Computed values

[r2SCAN] CuMnS2 (I-42d, tetragonal): unit-cell volume (16 atoms) = 303.0 Å³
[r2SCAN+D3(BJ)] InLa2N5Sc2 (R3m, rhombohedral): unit-cell volume (hexagonal axes, Z = 3) = 424.5 Å³, volume per atom = 14.15 Å³
[vdW-DF-cx] rutile-type F2Mn: unit-cell volume = 78.66 Å³, number of formula units Z = 2, volume per atom = 13.11 Å³
[r2SCAN] B2CIr2Y (I4/mmm, tetragonal): unit-cell volume (Z = 2) = 150.0 Å³
[r2SCAN] Ba4Ir9Rh14Tb8 (P2/m, monoclinic): unit-cell volume (35 atoms) = 662.5 Å³
[vdW-DF-cx] BiSbTe3 (R3m): unit-cell volume (hexagonal axes) = 493.0 Å³, number of formula units Z = 3
[r2SCAN] Hf5Se (C2/m): unit-cell volume (Z = 2) = 251.6 Å³, volume per atom = 20.97 Å³
[PBEsol] Mg5SSe3Te (R3m, rhombohedral): unit-cell volume (hexagonal axes) = 801.1 Å³, number of atoms in the cell = 30